When Ca2NiIn2 (C2/m) is calculated with r²SCAN, the L* value is 82, the a* coordinate in CIELAB color space is 0.00, the b* coordinate in CIELAB colour space is 4 and the chroma C* is 4.